[HSE06] Cd2MgCaBa2N2As2 (Cm, monoclinic): calculated smallest direct gap = 0.719 eV
[r2SCAN] Al5As4Sb (Imm2, orthorhombic), +3.6% (001) biaxial strain, out-of-plane dimension fixed: energy relative to the unstrained cell = 29.11 meV/atom, mean in-plane stress, positive in tension = 4.996 GPa
[r²SCAN+U] MoWScO6 (P-31c, trigonal): mean on site force constant (Sc) = 257 N/m, mean on site force constant (W) = 610 N/m, mean on site force constant (Mo) = 294 N/m, mean on site force constant (O) = 228 N/m
[r2SCAN] Pd2AgGa6 (C2/m): absorption of a small sphere in water (400 to 700 nm) = 11 μm²/μm³, absorption of a small sphere in water (700 to 1350 nm) = 4.0 μm²/μm³
[r2SCAN] Au2RbCs4H (C2/m, monoclinic): plasma frequency = 1.82 eV, rms Fermi velocity = 3.36 ×10⁵ m/s, resistivity times mean free path = 52.7 ×10⁻¹⁶ Ω m², lowest plasma frequency = 1.37 eV, highest plasma frequency = 2.08 eV, resistivity times mean free path along best axis = 40.7 ×10⁻¹⁶ Ω m²
[r²SCAN+rVV10] Cs2BiCuBr6 (Fm-3m): electrons per atom (filled shells, Cs 5p) = 6.0, band centre from the valence band top (filled shells, Cs 5p) = -8.32 eV, electrons per atom (filled shells, Bi 6s) = 2.0, band centre from the valence band top (filled shells, Bi 6s) = -10.83 eV, electrons per atom (filled shells, Bi 6p) = 2.1, electrons per atom (filled shells, Cu 3d) = 9.8
[PBEsol+DMFT at 600 K with a fixed double counting] CoTh2C2 (I4/mmm, tetragonal), double counting: fixed, bands: pbesol, kelvin: 600: magnetic ions' share of the states at the poorer edge of the gap by DMFT, taken as 0 if there is no gap or a wide band sets it = 0.00 %
[r²SCAN+rVV10] Sr3Na3Sb2P (P-62m, hexagonal): mean Bader basin volume (Na) = 10.4 Å³, mean Bader basin volume (Sr) = 22.5 Å³, mean Bader basin volume (Sb) = 57.6 Å³, mean Bader basin volume (P) = 51.4 Å³
[PBEsol with spin–orbit coupling] Al3Au4 (I4/mmm, tetragonal): superconducting temperature at other mu star (0.10) = 0.00 K, superconducting temperature at other mu star (0.16) = 0.00 K
[HSE06+BSE] C6H4F4Br2N2 (P-1): binding energy of the lowest direct exciton = 3.027 eV, energy of the lowest bright exciton = 3.937 eV
[BLYP] δ-SnAu (P63/mmc, hexagonal), uniaxial strain ε = +1% along [0001]: lowest optical phonon at the zone centre (negative if imaginary) = 35.47 cm⁻¹
[r²SCAN+rVV10] Er2O2Se(0001) [P-3m1] covered by Re(0001) [P63/mmc]: shortest distance across = 2.25 Å, interface dipole = 1.40 eV
[r²SCAN+rVV10] SnF2 (tin(II) fluoride) (P-3m1, trigonal): energy above hull = 111 meV/atom, cohesive energy = 4.08 eV/atom, density = 4.95 g/cm³, formation energy with spin-orbit coupling = -2.323 eV/atom; vs experiment: SnF2 (C2/c): cohesive energy 3.81 eV per atom (heats of formation), density 4.85 g/cm³ (293 K), formation enthalpy -648.5 kJ/mol (298.15 K)
[r²SCAN+rVV10] C12H8Cl3NO2S (P-1, triclinic): shear modulus = 4.2 GPa, Young's modulus = 11.1 GPa, Poisson ratio = 0.33, density = 1.71 g/cm³, hydrostatic bulk modulus = 10.4 GPa, universal anisotropy index = 4.7
[r2SCAN] Ca2CeO4 (Pbam): electron effective mass = 26.00 electron masses
[r²SCAN with HSE06 band edges] MoNdO4Br (P-1, triclinic), O_{i} center (remark: further charges may be stable; 4f levels left out): transition level above valence band (0/-2) = 1.48 eV, transition level below conduction band (0/-2) = 1.59 eV